sodium lithium sulfate (NaLiSO4) (I-4, No. 82); PBEsol, harmonic, at constant volume; constant-volume heat capacity at 298 K (PBEsol, harmonic approximation) 118.3 J/(mol K)
CoCuSmCaO6 (R3, No. 146); PBEsol, harmonic, at constant volume; constant-volume heat capacity at 298 K (PBEsol, harmonic approximation) 204 J/(mol K)
CuAc2CsSe3S (Cmcm, No. 63), element: Cu; PBEsol, harmonic, at constant volume; constant-volume heat capacity at 298 K (PBEsol, harmonic approximation) 193.6 J/(mol K)
KH4F5 (P422, No. 89); PBEsol, harmonic, at constant volume; constant-volume heat capacity at 298 K (PBEsol, harmonic approximation) 159 J/(mol K)
LaPtSb (P63mc), element: Sb; PBEsol, harmonic, at constant volume; constant-volume heat capacity at 298 K (PBEsol, harmonic approximation) 72.9 J/(mol K)
Li2RhP2 (P4/mbm); PBEsol, harmonic, at constant volume; constant-volume heat capacity at 298 K (PBEsol, harmonic approximation) 105.5 J/(mol K)
Na3K5S4 (P-42m, No. 111); PBEsol, harmonic, at constant volume; constant-volume heat capacity at 298 K (PBEsol, harmonic approximation) 287 J/(mol K)
Y2LuO4I (Cmc21, No. 36); PBEsol, harmonic, at constant volume; constant-volume heat capacity at 298 K (PBEsol, harmonic approximation) 166.4 J/(mol K)
Al5Ti2Li (P4/mmm, No. 123); PBEsol, harmonic, at constant volume; constant-volume heat capacity at 298 K (PBEsol, harmonic approximation) 171.2 J/(mol K)
Bi2AgNaS4 (R-3m, No. 166); PBEsol, harmonic, at constant volume; constant-volume heat capacity at 298 K (PBEsol, harmonic approximation) 191.2 J/(mol K)
barium platinate (BaPtO3) (P63mc, No. 186); PBEsol, harmonic, at constant volume; constant-volume heat capacity at 298 K (PBEsol, harmonic approximation) 99.0 J/(mol K)
ThMgGe (I4/mmm); PBEsol, harmonic, at constant volume; constant-volume heat capacity at 298 K (PBEsol, harmonic approximation) 71.1 J/(mol K)
TlLiPo (Pnma, No. 62); PBEsol, harmonic, at constant volume; constant-volume heat capacity at 298 K (PBEsol, harmonic approximation) 71.7 J/(mol K)
Al6Fe2NaSi3 (P6/mmm, No. 191), element: Si; PBEsol, harmonic, at constant volume; constant-volume heat capacity at 298 K (PBEsol, harmonic approximation) 262 J/(mol K)
ZrCaN2 (R-3m, No. 166); PBEsol, harmonic, at constant volume; constant-volume heat capacity at 298 K (PBEsol, harmonic approximation) 79.2 J/(mol K)
PtNaH3 (Pm-3m, No. 221); PBEsol, harmonic, at constant volume; constant-volume heat capacity at 298 K (PBEsol, harmonic approximation) 70.0 J/(mol K)